Computed values

Crystal & Symmetry & Theory & Result \\
\hline
Sc₆Pt₂O & P2₁/c & r²SCAN & 3d-projected electron count per Sc site in the occupied bands 1.8; EF-referenced center of mass of the occupied Sc 3d partial DOS -1.86 eV; 5d-projected electron count per Pt site in the occupied bands 8.9; EF-referenced center of mass of the occupied Pt 5d partial DOS -3.92 eV; 2p-projected electron count per O site in the occupied bands 5.0; EF-referenced center of mass of the occupied O 2p partial DOS -6.72 eV \\
Ca₅Pd₂In & I4/mcm & r²SCAN & 4d-projected electron count per Pd site in the occupied bands 9.7; EF-referenced center of mass of the occupied Pd 4d partial DOS -2.94 eV; 5s-projected electron count per In site in the occupied bands 1.7; EF-referenced center of mass of the occupied In 5s partial DOS -5.23 eV; 5p-projected electron count per In site in the occupied bands 3.7; EF-referenced center of mass of the occupied In 5p partial DOS -1.04 eV \\
Pr₂ZrS₅ & Pnma & r²SCAN & me* 0.66 m₀ \\
ZrAg₄ & I4/m & r²SCAN & ρλ product along the least favorable axis 31.9 ×10⁻¹⁶ Ω m² \\